DFT results

ErRbO2 (space group R-3m, #166) was studied in PBEsol, where its unit cell volume (hexagonal axes, 12 atoms) equals 197.4 Å³.

Within optB88-vdW, cubic perovskite calcium titanate is found to have a unit cell volume of 58.24 Å³ and a number of formula units Z of 1.

Within r2SCAN, bcc niobium is found to have a unit cell volume (2 atoms) of 35.99 Å³.

Ba2OTe (space group P4/nmm, #129) was studied in r2SCAN, where its unit cell volume equals 258.8 Å³ and its number of atoms in the cell equals 8.

Within AM05, Cd2AsBr (space group P3m1, #156) is found to have a unit cell volume (Z = 1) of 125.2 Å³.

Ti4CN3 (space group R-3m, #166) was studied in PBE, where its unit cell volume (hexagonal axes, Z = 3) equals 233.4 Å³.

Within PBE, MoHfSi (space group F-43m, #216) is found to have a unit cell volume (Z = 4) of 233.8 Å³.

Within PBEsol, ScInNP (space group R3m, #160) is found to have a unit cell volume (hexagonal axes) of 230.7 Å³, a number of formula units Z of 3 and a volume per atom of 19.23 Å³.

Zr2GeN4 (space group Pnma, #62) was studied in HSE06, where its unit cell volume equals 353.9 Å³ and its number of formula units Z equals 4.

Within LDA, NbWS4 (space group P-6m2, #187) is found to have a unit cell volume of 104.8 Å³ and a number of atoms in the cell of 6.

MnAgTlBr6 (space group P312, #149) was studied in r²SCAN+U+rVV10, where its unit cell volume equals 252.2 Å³, its number of formula units Z equals 1 and its volume per atom equals 28.02 Å³.

LiLaAmSbO6 (space group P-1) was studied in r2SCAN, where its unit cell volume (20 atoms) equals 252.8 Å³.

BaPtZn (space group P-6m2) was studied in PET-MAD-S 1.6 (machine-learned potential), where its unit cell volume (Z = 1) equals 77.58 Å³ and its volume per atom equals 25.86 Å³.

rankinite (tricalcium disilicate) was studied in r2SCAN, where its unit cell volume equals 642.2 Å³ and its number of atoms in the cell equals 48.

Cu2TeSe (space group P-6m2, #187) was studied in PBEsol, where its unit cell volume (12 atoms) equals 262.8 Å³.

RbICl2 (space group R-3m) was studied in PBEsol, where its unit cell volume (hexagonal axes, 12 atoms) equals 390.1 Å³.